| crystal | symmetry | method | result |
|---|---|---|---|
| CaH2 | Fm-3m | r²SCAN | cell volume 158.6 Å³; number of formula units Z 4; volume per atom 13.22 Å³ |
| cadmium zinc sulfide (CdZn3S4) | P3m1 | GGA-PBE | volume of the conventional unit cell (8 atoms) 172.7 Å³ |
| SrBeF4 | P21/c | r²SCAN | volume of the unit cell 295.7 Å³; number of atoms in the cell 24; volume per atom 12.32 Å³ |
| Cs3NiO6 | P-1 | r2SCAN+U | volume of the unit cell 457.0 Å³; number of formula units Z 2 |